monoclinic CdMg2Se3 (#9) | ensemble Monte Carlo (on r2SCAN's valleys corrected by HSE06) | drop in electron drift velocity from its peak to its value at twice the peak field: 34 % | electron v_d,max: 1.77 10⁷ cm/s | E-field to attain 90% of max. electron velocity: 51 kV/cm | electron mobility parallel to the electric field (Monte Carlo): 390 cm²/Vs | field E_peak of maximum electron drift velocity: 66 kV/cm | electron ⟨E⟩ at 100 kV/cm: 0.816 eV
monoclinic Ba3Ca2N6Si2 (#15) | r2SCAN meta-GGA | shortest Si–N distance: 1.74 Å | shortest Ca–N distance: 2.36 Å | shortest Ba–N distance: 2.62 Å
orthorhombic AlHoMn (#74) | r2SCAN meta-GGA | formation energy per atom: -0.40 eV/atom
tetragonal Ge2LaRhSi (#107) | r2SCAN meta-GGA | R at λ = 450 nm: 49 % | R at λ = 550 nm: 54 % | R at λ = 633 nm: 54 % | R at λ = 650 nm: 54 %
triclinic AgO8S2Sr (#2) | r2SCAN meta-GGA | E_above_hull: 36 meV/atom | atomization energy per atom: 4.46 eV/atom | density: 4.24 g/cm^3
Yb(100) [Fm-3m] deposited on CaO(100) [Fm-3m] | r2SCAN+rVV10 | shortest film–substrate distance: 2.45 Å | interface dipole (ID): 2.35 eV
triclinic LAO (LaAlO3) (#2) | r2SCAN shifted to the HSE06 gap | energy at which direct absorption first reaches 1 per micrometre: 6.44 eV | computed absorption onset relative to the band gap: 0.44 eV | energy at which direct absorption first reaches 10 per micrometre: 6.89 eV | direct-transition absorption coefficient α(589 nm): 0.00 per μm | photovoltaic efficiency limit of a 0.5 μm film from direct optical transitions: 0.0 %
ScNi2Pd (P4/mmm) | r2SCAN meta-GGA | fractional change in magnetic moment per fractional change in volume: 1.32 | hydrostatic bulk modulus: 160 GPa
tetragonal AuCuV (#129) | r2SCAN meta-GGA | net spin moment: 0.00 μB/atom
orthorhombic Ni2W (#71) | r2SCAN+rVV10 | average volume per atom: 12.0 Å³/atom
orthorhombic IrNi3 (#25) | r2SCAN meta-GGA | L* (CIELAB colour): 87 | a* (CIELAB colour): 0.00 | colour coordinate b*: 1 | CIE 1976 a,b chroma: 1
Ba3LaIrO6 (R-3c) | r2SCAN meta-GGA | basal-plane hole effective mass: 4.4 m0 | hole effective mass along [001]: 3.4 m0
orthorhombic C3Nb2Ti (#71) | DFT (PBEsol) | DOS near E_F (about ±0.2 eV): 0.328 states/eV per atom | G_H: 214.7 GPa | isotropic Young's modulus in the Voigt–Reuss–Hill (VRH) scheme: 521.4 GPa | intraband plasma frequency ω_p (isotropic average): 6.187 eV | direction-averaged ρλ: 9.042 10⁻¹⁶ Ω m² | Poisson's ratio from the Hill-averaged bulk and shear moduli: 0.214
monoclinic Bi5Ni2ScY2 (#11) | r2SCAN+rVV10 | formation energy per atom: -0.61 eV/atom
tetragonal Ba3Hf2O7 (#139), under biaxial strain of +0.75% in the (100) plane | r2SCAN meta-GGA | lowest optical phonon frequency at Γ (imaginary shown as negative): 63.47 cm⁻¹ | one-third of the trace of the high-frequency dielectric tensor: 4.149 | orientationally averaged refractive index in the long-wavelength limit: 2.037
CuAu-ordered Ga0.5Al0.5N | r2SCAN meta-GGA (remark: signs depend on the cell's orientation) | piezoelectric polarisation per unit strain, e15: -0.42 C/m2 | piezoelectric polarisation per unit strain, e31: -0.46 C/m2